Computed values

Task: estimate the r2SCAN result for Zr3NbAl2C2 (space group P3m1, #156) (+2% biaxial strain in the (0001) plane).
Answer: DOS within ~0.2 eV of EF 0.356 states/eV per atom, ΔE vs. the undeformed cell 10.96 meV atom⁻¹ and ⟨σ∥⟩ (tension positive) 5.280 GPa

Q: What does r2SCAN give for Ti4Mn3Co (space group P4/mmm, #123)?
A: The lightness (L*) is 77, the color coordinate a* is 1, the yellowness (b*) is -2 and the chroma C* is 2.

Q: What does r2SCAN give for Zr2V3Ru (space group R-3m, #166)?
A: The Zr-4d N(EF) per eV per Zr atom is 0.68, the V-3d N(EF) per eV per V atom is 0.96 and the Ru-4d N(EF) per eV per Ru atom is 0.18.

Q: What does r2SCAN give for La2NiPdZn4 (space group Amm2, #38)?
A: The number of 5d electrons per lanthanum atom in filled states is 2.7, the centre of gravity of the occupied La 5d states with respect to the Fermi energy is -2.40 eV, the number of 4f electrons per lanthanum atom in filled states is 0.2, the centre of gravity of the occupied La 4f states with respect to the Fermi energy is -1.63 eV, the number of 3d electrons per nickel atom in filled states is 9.0 and the centre of gravity of the occupied Ni 3d states with respect to the Fermi energy is -1.82 eV.

Q: What does HSE06 give for F on N's site next to P on N's site in wurtzite GaN (space group P63mc)?
A: The net spin moment at charge +2 is 0 μ_B and the net spin moment at charge 0 is 0 μ_B.

Task: estimate the HSE06 result for Na4AgTeO6 (space group C2/c, #15).
Answer: computed energy gap 1.96 eV

Q: What does r2SCAN give for Cs2SrPuO6 (space group Fm-3m)?
A: The shear modulus μ is 34.1 GPa, the Young's modulus E is 87.5 GPa, the Poisson coefficient is 0.28, the density ρ is 6.29 g/cc, the bulk modulus B is 66.6 GPa and the universal anisotropy is 0.09.

Task: estimate the r2SCAN result for YScO4 (space group Cm, #8) (-1% biaxial strain in the (001) plane).
Answer: computed energy gap 4.13 eV

Task: estimate the HSE06 result for NbHTeS (space group R3m, #160).
Answer: computed direct band gap 2.20 eV, computed energy gap including spin-orbit interaction 1.49 eV and computed direct band gap with SOC 2.11 eV

Task: estimate the r2SCAN+rVV10 result for Bi4SnS7 (space group P21/m, #11).
Answer: elastic constant C44 9.0 GPa, elastic constant C55 22.1 GPa, elastic constant C66 27.3 GPa, elastic constant C15 -3.1 GPa, elastic constant C25 -2.3 GPa and elastic constant C35 3.0 GPa

Task: estimate the r2SCAN result for SrMo2Si2C (space group P4/mmm, #123).
Answer: ε2 at 0.5 eV excluding the intraband (Drude) term 14, ε2 at 0.75 eV excluding the intraband (Drude) term 18, ε2 at 1 eV excluding the intraband (Drude) term 28, ε2 at 1.25 eV excluding the intraband (Drude) term 24, ε2 at 1.5 eV excluding the intraband (Drude) term 23 and ε2 at 2 eV excluding the intraband (Drude) term 24

Task: estimate the r2SCAN+rVV10 result for the (102) surface of VS3 (space group P21/m) (ending in half a plane of S over S, V, S, S, half a plane of S and S).
Answer: surface LUMO depth below the bulk conduction band minimum 0.39 eV and isotropic surface stress f (tensile positive) 0.2 N/m

Q: What does r2SCAN give for Sr13Ir2 (space group P-1, #2)?
A: The computed energy gap including spin-orbit interaction is 0.00 eV.

Q: What does r2SCAN and r2SCAN+rVV10 give for Cs2ThCl6 (space group P-3m1, #164)?
A: The highest polar LO phonon frequency is 298 cm-1.

Q: What does LDA give for Nb2CN (space group Cmc21, #36)?
A: The mean atomic volume is 10.8 A^3/atom.

Task: estimate the r2SCAN result for Mg2Pd3Sn (space group Cmmm).
Answer: real part of the dielectric function at 633 nm -6.5 and optical dielectric constant (imaginary part, 633 nm) 6.2